Simulation summary

Compound; Symmetry; Theory; Remark; Stabilization energy due to electron self-trapping [eV]
Pb2CdUO8; Pmmm; DFT-r2SCAN; no self-trapped carrier was found; 0.00